r²SCAN run on Ir₆Y₂B (No. 225) finished: states at the Fermi level = 0.40 per eV per atom
r2SCAN+U run on BaV(PO4)2 (P-1) finished: elastic constant (C45) = -8.8 GPa, elastic constant (C46) = 7.3 GPa, elastic constant (C56) = -0.8 GPa